Calculations on YPtCrO5 (P21/c) with r2SCAN+U yield a calculated density of 7.62 g/cm^3 and a decomposition energy (negative if stable) of 186 meV atom⁻¹. With r2SCAN+rVV10, we obtain for amorphous Ge5S71Se24 (remark: a learned potential made the glass) a mass density (ρ) of 2.647 g/cm^3, an elastic modulus (E) of 10.436 GPa, a mean coordination number ⟨r⟩ of 2.097, an average bond distance of 2.161 angstrom and a formation energy per atom of 0.042 eV atom⁻¹. With r2SCAN meta-GGA, we obtain for Cr2MnGa (Imm2) a calculated density of 6.76 g/cm^3. With r2SCAN meta-GGA, we obtain for Ag3AlF8 (P1, No. 1) a calculated density of 4.41 g/cm^3. With r2SCAN meta-GGA, we obtain for SrRu3O12 (R3c, No. 161) a calculated density of 3.05 g/cm^3. With r2SCAN meta-GGA, we obtain for Hf2RuSb2 (P-4m2, No. 115) a calculated density of 10.21 g/cm^3, a decomposition energy (negative if stable) of 103 meV atom⁻¹, a cohesive energy of 5.37 eV atom⁻¹ and a D(EF) of 0.17 per eV per atom. Calculations on Be3TaN3 (P-6m2) with r2SCAN meta-GGA yield a calculated density of 7.50 g/cm^3, a decomposition energy (negative if stable) of 35 meV atom⁻¹ and a cohesive energy of 6.02 eV atom⁻¹. With r2SCAN+rVV10, we obtain for amorphous Al70Zr24Si6 oxide (remark: a learned potential made the glass) a mass density (ρ) of 3.78 g/cm^3. With r2SCAN meta-GGA, we obtain for ScZr2C2O2 (R-3m, No. 166) a calculated density of 5.45 g/cm^3, a decomposition energy (negative if stable) of 441 meV atom⁻¹, a cohesive energy of 7.03 eV atom⁻¹ and a D(EF) of 0.36 per eV per atom. With r2SCAN+rVV10, we obtain for a-SiO2–MgO–SrO (53 mol% SiO2, 31 mol% MgO, 16 mol% SrO) (remark: a learned potential made the glass) a mass density (ρ) of 3.02 g/cm^3. Calculations on a-SnO2–ZnO–WO3 (52 mol% SnO2, 40 mol% ZnO, 8 mol% WO3) with r2SCAN+rVV10 (remark: a learned potential made the glass) yield a mass density (ρ) of 6.431 g/cm^3, an elastic modulus (E) of 118.849 GPa, an average coordination number of the cations of 5.276, an average bond distance of 2.027 angstrom and a formation energy per atom of -1.761 eV atom⁻¹. With r2SCAN+rVV10, we obtain for a-HfO2–Y2O3–Ta2O5 (74.2 mol% HfO2, 19.5 mol% Y2O3, 6.3 mol% Ta2O5) (remark: a learned potential made the glass) a mass density (ρ) of 8.12 g/cm^3. Calculations on CrFe2Ni9 (P4/mmm, No. 123) with r2SCAN meta-GGA yield a calculated density of 8.75 g/cm^3. Calculations on amorphous Si94Ti6 oxynitride with 14% N with a learned potential yield a mass density (ρ) of 2.400 g/cm^3, a total atom concentration of 70.712 atoms/nm³ and an average coordination number of the cations of 4.023. With r2SCAN+rVV10, we obtain for SnS2 (stannic sulfide) (P63/mmc, No. 194) (remark: elastically unstable) a calculated density of 3.92 g/cm^3. Measurements on SnS2 (P-3m1) find a density of 4.3 g/cm³. Calculations on α-tungsten monoboride with DFT (PBEsol) yield a calculated density of 15.76 g/cm^3, a decomposition energy (negative if stable) of -81 meV atom⁻¹ and a D(EF) of 0.30 per eV per atom. Experimentally, it has a density of 16 g/cm³ (δ, tetragonal). With r2SCAN+rVV10, we obtain for a-Ge8As28Se59S5 (at.%) (remark: a learned potential made the glass) a mass density (ρ) of 4.24 g/cm^3. With r2SCAN meta-GGA, we obtain for MgPdSn (F-43m, No. 216) a calculated density of 6.63 g/cm^3, a decomposition energy (negative if stable) of -7 meV atom⁻¹, a cohesive energy of 3.56 eV atom⁻¹ and a D(EF) of 0.42 per eV per atom. Calculations on Ti6Ir2C5 (R-3m, No. 166) with r2SCAN meta-GGA yield a calculated density of 8.27 g/cm^3, a decomposition energy (negative if stable) of 103 meV atom⁻¹, a cohesive energy of 7.03 eV atom⁻¹ and a D(EF) of 0.26 per eV per atom. With r2SCAN meta-GGA, we obtain for BiPaO4 (I41/amd, No. 141) a calculated density of 10.20 g/cm^3, a decomposition energy (negative if stable) of 17 meV atom⁻¹ and a cohesive energy of 6.13 eV atom⁻¹. Calculations on Nb2Se5 (C2/m, No. 12) with DFT (PBEsol) yield a calculated density of 5.205 g/cm^3, an average nearest-neighbor distance of 2.457 angstrom, a unit-cell parameter a of 35.16 angstrom, a unit-cell edge length b of 4.895 angstrom, a c-axis lattice parameter of 21.26 angstrom and a conventional-cell β of 125.9 degrees. With r2SCAN meta-GGA, we obtain for ScTiGe (I4/mmm, No. 139) (non-spin-polarized) a calculated density of 4.94 g/cm^3, a cohesive energy of 4.94 eV atom⁻¹ and a D(EF) of 1.185 per eV per atom. With r2SCAN meta-GGA, we obtain for CaFe4Al8 (I4/mmm) a calculated density of 4.13 g/cm^3, a decomposition energy (negative if stable) of -25 meV atom⁻¹, a cohesive energy of 4.11 eV atom⁻¹ and a D(EF) of 0.46 per eV per atom. Calculations on fcc platinum (+1% (110) biaxial strain) with r2SCAN meta-GGA yield a calculated density of 21.02 g/cm^3, an average nearest-neighbor distance of 2.753 angstrom, a shortest Pt–neighbor distance in the first coordination shell of 2.753 angstrom, a longest center-to-vertex distance in the Pt coordination polyhedron of 2.814 angstrom and a strain perpendicular to the (110) plane of -1.184 %. When unstrained Pt (Fm-3m) is measured, the density is 21.45 g/cm³ (pure). Calculations on Fe4Rh2GaSi (P-4m2, No. 115) with r2SCAN meta-GGA yield a calculated density of 8.84 g/cm^3. With r2SCAN meta-GGA, we obtain for Zr2NbC3 (Fddd, No. 70) a calculated density of 6.96 g/cm^3, a decomposition energy (negative if stable) of -1 meV atom⁻¹, a cohesive energy of 7.68 eV atom⁻¹ and a D(EF) of 0.25 per eV per atom. With r2SCAN meta-GGA, we obtain for SrPd2Ge (R-3m, No. 166) a calculated density of 7.09 g/cm^3, a decomposition energy (negative if stable) of 45 meV atom⁻¹, a cohesive energy of 4.16 eV atom⁻¹ and a D(EF) of 0.50 per eV per atom. Calculations on Mg3Pd (P63/mmc, No. 194) with r2SCAN meta-GGA yield a calculated density of 3.84 g/cm^3, a decomposition energy (negative if stable) of 26 meV atom⁻¹, a cohesive energy of 2.70 eV atom⁻¹ and a D(EF) of 0.46 per eV per atom. With r2SCAN+rVV10, we obtain for PbSnS2 (P21/m, No. 11) a calculated density of 6.39 g/cm^3, a decomposition energy (negative if stable) of 15 meV atom⁻¹ and a cohesive energy of 3.76 eV atom⁻¹. In the lab, PbSnS2 (teallite, Pnma) shows a density of 6.48 g/cm³ (from X-ray cell). Calculations on a-Al2O3–SiO2–Y2O3 (41.8 mol% Al2O3, 50.7 mol% SiO2, 7.5 mol% Y2O3) with r2SCAN+rVV10 (remark: a learned potential made the glass) yield a mass density (ρ) of 3.10 g/cm^3. Calculations on C13H6F4O4Te (P212121, No. 19) with rVV10 yield a calculated density of 2.265 g/cm^3, an average nearest-neighbor distance of 1.293 angstrom, a unit-cell edge length b of 7.379 angstrom, a c-axis lattice parameter of 26.88 angstrom and an average nearest-neighbor distance at the 2-coordinate Te site of 2.085 angstrom. Calculations on ScZr5CuTe2 (Amm2) with r2SCAN+rVV10 yield a calculated density of 7.07 g/cm^3, a decomposition energy (negative if stable) of 8 meV atom⁻¹, a cohesive energy of 5.43 eV atom⁻¹ and a D(EF) of 0.70 per eV per atom.